First-principles data

Task: estimate the r2SCAN + spin-orbit coupling result for CB electrons in ScCuS2 in P3m1, No. 156 (remark: The undoped crystal's own electrons and holes change the coefficient by 10 μV/K or more up to 10¹⁸ per cm³ at 900 K, and the second set's often at heavier doping and lower temperature too. Those values hang on the gap, and on giving electrons and holes the same relaxation time. r2SCAN usually makes a gap too narrow. HSE06 gives these bands a gap of 1.89 eV).
Answer: maximum PF/τ at 300 K 15 ×10¹⁰ W/(m K² s), maximum PF/τ at 600 K 45 ×10¹⁰ W/(m K² s) and maximum PF/τ at 900 K 78 ×10¹⁰ W/(m K² s)

Task: estimate the HSE result for CB electrons in DyAs (dysprosium monoarsenide) in Fm-3m, No. 225.
Answer: maximum PF/τ at 300 K 2.0 ×10¹⁰ W/(m K² s), maximum PF/τ at 600 K 7.6 ×10¹⁰ W/(m K² s) and maximum PF/τ at 900 K 16 ×10¹⁰ W/(m K² s)

Task: estimate the r2SCAN + spin-orbit coupling result for p-type transport in InPt5As in P4/mmm, No. 123 (remark: The undoped crystal's own electrons and holes change the coefficient by 10 μV/K or more up to 10²⁰ per cm³ at 300 K, up to 10²¹ at 600 K and up to 10²¹ at 900 K, and the second set's often at heavier doping and lower temperature too. Those values, of which some even have their sign reversed, hang on the overlap, and on giving electrons and holes the same relaxation time. r2SCAN can close a real gap. HSE06 gives these bands no gap).
Answer: maximum PF/τ at 300 K 0.36 ×10¹⁰ W/(m K² s), maximum PF/τ at 600 K 0.70 ×10¹⁰ W/(m K² s) and maximum PF/τ at 900 K 0.41 ×10¹⁰ W/(m K² s)

Task: estimate the HSE06 + spin-orbit coupling result for CB electrons in Sn2AgAs3 in Cc, No. 9.
Answer: maximum PF/τ at 300 K 6.0 ×10¹⁰ W/(m K² s), maximum PF/τ at 600 K 21 ×10¹⁰ W/(m K² s) and maximum PF/τ at 900 K 42 ×10¹⁰ W/(m K² s)